First-principles data

HSE06+SOC run on Ba2SrSc2O6 [I4/mmm], electrons finished: maximum PF/τ at room temperature = 5.8 ×10¹⁰ W/(m K² s), maximum PF/τ at 600 K = 11 ×10¹⁰ W/(m K² s), maximum PF/τ at 900 K = 17 ×10¹⁰ W/(m K² s)
r2SCAN+SOC run on Na2AuBi [Cmcm], electrons (remark: The undoped crystal's own electrons and holes change the coefficient by 10 μV/K or more up to 10¹⁸ per cm³ at 300 K, up to 10¹⁹ at 600 K and up to 10²⁰ at 900 K, and the second set's often at heavier doping and lower temperature too. Those values hang on the gap, and on giving electrons and holes the same relaxation time. r2SCAN usually makes a gap too narrow. HSE06 gives these bands a gap of 0.39 eV) finished: maximum PF/τ at 600 K with a Seebeck coefficient of at least 100 μV/K in magnitude = 27 ×10¹⁰ W/(m K² s)